## OSc₃Tl in Pm3̄m
r2SCAN+rVV10 results
conventional cell volume (5 atoms): 86.30 Å³

## Mg₃N₈Si₄Zn in P1
PET-OMat-S (machine-learned potential) results
conventional cell volume: 172.5 Å³
number of formula units Z: 1
volume per atom: 10.78 Å³